Simulation summary

r²SCAN+rVV10 with independent particles and HSE06's gap, where absorption reaches 1 per μm run on cubic Sn₂K₂O₃ (remark: by direct transitions alone, 0.05 eV above the indirect gap) finished: photon energy at which the absorption coefficient reaches 1 μm⁻¹ = 1.80 eV
DFT-r2SCAN run on hexagonal SnPdTh [P6̄2m, #189] finished: atomic volume = 24 Å^3/atom
DFT-r2SCAN run on orthorhombic IrPS [Pmn2₁, #31] finished: mean sound velocity (Debye average) = 3.99 km/s, max. P-wave velocity VP over all directions = 7.12 km/s, minimum acoustic velocity v_min over all propagation directions = 2.89 km/s, acoustic impedance Z (polycrystal) = 56.6 MRayl, minimum lattice thermal conductivity at 300 K (Cahill model) = 1.03 W/m-K
DFT-r2SCAN run on hexagonal MgLiSb [P6₃mc, #186] finished: density = 3.47 g/cm^3, signed distance to the hull of all other phases (positive above) = 77 meV/atom, cohesive energy = 2.57 eV per atom
PBE+D3(BJ) run on trigonal MoWS₂Te₂ [P3m1, #156] finished: lowest ω_opt(Γ) (< 0 if imaginary) = 31.71 cm^-1
HSE06+D3 run on GaSeBr [Pmn21] finished: atomic volume = 27 Å^3/atom
DFT-PBEsol run on PtCoO2 [R-3m], +3% biaxial strain in the (0001) plane finished: atomic volume = 11 Å^3/atom
r²SCAN+U+rVV10 run on RbFeCl3 [C2/c] finished: total magnetic moment per atom = 0.0 μ_B/atom
r²SCAN+U run on hexagonal FeCsGeO₄ [P6₃, #173] finished: formation energy from the elements = -1.9 eV per atom
DFT-r2SCAN run on RbMoBr4 [C2/c] finished: highest magnetic moment on any atom = 2.16 μ_B, magnetisation μ0M = 0.00 T, energy of the lowest non-ferromagnetic order relative to the ferromagnetic state = -11 meV per magnetic atom
DFT-PBE run on Na2Mn3F8 [R-3m] finished: density = 3.11 g/cm^3, signed distance to the hull of all other phases (positive above) = 22 meV/atom, cohesive energy = 4.22 eV per atom
BLYP run on zinc-blende SiGe finished: calculated energy band gap = 0.6 eV [lab value: Si0.5Ge0.5 (alloy, amorphous): optical gap = 1.45 eV (film, hydrogenated a-Si,Ge:H, about 50 at.% Ge, glow discharge, Tauc plot)]